Computed values

When O₄PaRb₃ (space group Cmmm) is calculated with r2SCAN, the number of 2p electrons per oxygen atom in filled states is 4.9 and the normalized first moment of the occupied O 2p projected density of states about the VBM is -1.65 eV.
We ran r2SCAN on Ag5Ge2O6 (space group P-31m) and found that its number of 2p electrons per oxygen atom in filled states is 5.0 and its mean energy of the filled oxygen 2p states measured from the Fermi level is -4.53 eV.
We ran r2SCAN on BInO₃ (space group Pnma) and found that its number of 5s electrons per indium atom in filled states is 0.5, its normalized first moment of the occupied In 5s projected density of states about the VBM is -5.68 eV, its number of 5p electrons per indium atom in filled states is 0.7, its normalized first moment of the occupied In 5p projected density of states about the VBM is -3.96 eV, its number of 2p electrons per boron atom in filled states is 1.0 and its normalized first moment of the occupied B 2p projected density of states about the VBM is -4.53 eV.
We ran r2SCAN on In₂Mg₅Sn (space group Immm) and found that its number of 5s electrons per indium atom in filled states is 1.5, its mean energy of the filled indium 5s states measured from the Fermi level is -5.46 eV, its number of 5p electrons per indium atom in filled states is 3.0, its mean energy of the filled indium 5p states measured from the Fermi level is -2.93 eV, its number of 5s electrons per tin atom in filled states is 1.7 and its mean energy of the filled tin 5s states measured from the Fermi level is -7.28 eV.
We ran r2SCAN+U+rVV10 on Br₇SeTi₃ (space group P3) and found that its number of 3d electrons per titanium atom in filled states is 2.5, its normalized first moment of the occupied Ti 3d projected density of states about the VBM is -2.13 eV, its number of 4p electrons per selenium atom in filled states is 4.6, its normalized first moment of the occupied Se 4p projected density of states about the VBM is -1.95 eV, its number of 4p electrons per bromine atom in filled states is 5.4 and its normalized first moment of the occupied Br 4p projected density of states about the VBM is -3.00 eV.
When Ca3Mg2Ag (space group Cmmm) is calculated with r2SCAN, the number of 4d electrons per silver atom in filled states is 9.9 and the mean energy of the filled silver 4d states measured from the Fermi level is -4.77 eV.
When Hf4ZnSnC2 (space group P-6m2) is calculated with r2SCAN, the number of 5d electrons per hafnium atom in filled states is 3.0, the mean energy of the filled hafnium 5d states measured from the Fermi level is -2.78 eV, the number of 3d electrons per zinc atom in filled states is 9.9, the mean energy of the filled zinc 3d states measured from the Fermi level is -6.76 eV, the number of 5s electrons per tin atom in filled states is 1.4 and the mean energy of the filled tin 5s states measured from the Fermi level is -7.78 eV.
When TbZn (space group Pm-3m) is calculated with r2SCAN, the number of 5d electrons per terbium atom in filled states is 2.6, the mean energy of the filled terbium 5d states measured from the Fermi level is -1.77 eV, the number of 3d electrons per zinc atom in filled states is 9.9 and the mean energy of the filled zinc 3d states measured from the Fermi level is -7.22 eV.
We ran r2SCAN on Ba5InGe2 (space group I4/mcm) and found that its number of 5p electrons per barium atom in filled states is 6.0, its mean energy of the filled barium 5p states measured from the Fermi level is -14.21 eV, its number of 5s electrons per indium atom in filled states is 1.7, its mean energy of the filled indium 5s states measured from the Fermi level is -4.90 eV, its number of 5p electrons per indium atom in filled states is 3.2 and its mean energy of the filled indium 5p states measured from the Fermi level is -0.79 eV.
When Na6HfF12 (space group P-1) is calculated with r2SCAN, the number of 5d electrons per hafnium atom in filled states is 1.5, the normalized first moment of the occupied Hf 5d projected density of states about the VBM is -3.72 eV, the number of 2p electrons per fluorine atom in filled states is 5.6 and the normalized first moment of the occupied F 2p projected density of states about the VBM is -2.14 eV.
When YPd5Ga (space group P4/mmm) is calculated with r2SCAN, the number of 4p electrons per gallium atom in filled states is 2.1 and the mean energy of the filled gallium 4p states measured from the Fermi level is -3.01 eV.
When InZnZr₆ (space group P4/mmm) is calculated with r2SCAN, the number of 4d electrons per zirconium atom in filled states is 3.2, the mean energy of the filled zirconium 4d states measured from the Fermi level is -1.37 eV, the number of 3d electrons per zinc atom in filled states is 9.9, the mean energy of the filled zinc 3d states measured from the Fermi level is -6.78 eV, the number of 5s electrons per indium atom in filled states is 1.1 and the mean energy of the filled indium 5s states measured from the Fermi level is -6.25 eV.